DFT results

r²SCAN run on Ra₂BiF₇ in Cm, monoclinic finished: conventional cell volume = 369.8 Å³, number of atoms in the cell = 20
r²SCAN run on ThAu2 in P6/mmm finished: conventional cell volume (3 atoms) = 68.22 Å³
LDA run on 4H-germanium finished: conventional cell volume (8 atoms) = 178.4 Å³
HSE run on Zr₄CO in P2/m, monoclinic finished: conventional cell volume = 99.09 Å³, number of formula units Z = 1